Computed values

Task: estimate the r²SCAN+U+rVV10 result for Mn3InI8 (space group R-3m).
Answer: cell volume (hexagonal axes) 1265 Å³ and number of atoms in the cell 36

Q: What does SevenNet-0+D3(BJ) (machine-learned potential) give for ordered Mg2HfSn0.5Si0.5N4 (space group #1)?
A: The unit cell volume is 208.3 Å³ and the number of atoms in the cell is 16.

Task: estimate the DFT (LDA) result for As3Ga2N3Sb4 (space group #25).
Answer: unit cell volume (12 atoms) 232.3 Å³

Task: estimate the optB86b-vdW result for Ho2O2Se (space group #164).
Answer: volume of the conventional unit cell 84.50 Å³ and number of atoms in the cell 5

Q: What does rigid-ion Morse (force field) give for ordered SrZr0.5Ti0.5O3 (space group #99) (remark: doubtful)?
A: The cell volume (10 atoms) is 132.1 Å³.

Q: What does DFT (r2SCAN) give for AuPdSb2 (space group #164)?
A: The unit cell volume is 89.08 Å³ and the number of formula units Z is 1.

Q: What does r²SCAN+U give for O5SbV (space group #92)?
A: The volume of the unit cell is 434.8 Å³ and the number of atoms in the cell is 28.

Q: What does CHGNet 0.3.0 (machine-learned potential) give for CrP2V (space group #44) (remark: doubtful: it relaxed to a cell whose proportions differ from the given one's by over 8%)?
A: The unit cell volume (8 atoms) is 101.4 Å³.

Task: estimate the DFT (PBE) result for Ir.
Answer: volume of the conventional unit cell 58.06 Å³ and number of atoms in the cell 4

Q: What does DFT (r2SCAN) give for Li2TlSn (space group Fm-3m)?
A: The unit-cell volume (Z = 4) is 325.8 Å³.

Task: estimate the DFT (r2SCAN) result for CMgN2 (space group #166).
Answer: cell volume (hexagonal axes, Z = 3) 129.6 Å³

Task: estimate the DFT (r2SCAN) result for CsCl-type ZnZr.
Answer: cell volume V (2 atoms) 36.70 Å³

Q: What does DFT (PBEsol) give for IrNiSb2Sr (space group #129)?
A: The unit cell volume is 212.0 Å³, the number of atoms in the cell is 10 and the volume per atom is 21.20 Å³.

Task: estimate the DFT (PBEsol) result for AsCMo3 (space group #63).
Answer: cell volume V (Z = 4) 267.3 Å³ and volume per atom 13.37 Å³

Q: What does optB86b-vdW give for Mn3Co3GaPb (space group P4mm)?
A: The unit-cell volume (Z = 1) is 106.5 Å³ and the volume per atom is 13.31 Å³.

Task: estimate the r²SCAN+D3(BJ)-ATM+SOC result for AuClCs4I2 (space group #10).
Answer: unit cell volume 404.0 Å³ and number of formula units Z 1